BaLaPd2P2 (P-3m1) by r2SCAN meta-GGA (remark: metallic, and in good metals electrons carry most of the heat) -> electron thermal conductivity ke at 300 K (WF law) 30 W/(m K), K/G 2.22, longitudinal elastic wave velocity (vl) 4.57 km s⁻¹, transverse acoustic velocity 2.42 km s⁻¹, Debye sound velocity vD 2.71 km s⁻¹, T_Debye 285 K, minimum lattice thermal conductivity 0.65 W/(m K)